Computed values

formula	space group	method	n_r2SCAN	r2SCAN birefringence
Mg₂TaN₃	C2/m	r2SCAN, on the structure from r2SCAN, of the electrons alone, at long wavelengths	2.703	0.362
MgNi(OH)₆	P1	r2SCAN, on the structure from r2SCAN+rVV10, of the electrons alone	2.081	0.090